Simulation summary

crystal  symmetry  functional  result
BaTi(PO4)2  C2/m  AFQMC on the volume (with the RPA's size correction)  bulk modulus by AFQMC 59.3 GPa; volume by AFQMC 13.63 Å³ per atom; correction by AFQMC to the volume -1.8 %
rock-salt strontium monoxide  -  r2SCAN  vibrational free energy (50 K) 41 meV/atom; vibrational free energy (100 K) 39 meV/atom; vibrational free energy (200 K) 25 meV/atom; vibrational free energy (298 K) 2 meV/atom; vibrational free energy (600 K) -112 meV/atom; vibrational free energy (1000 K) -321 meV/atom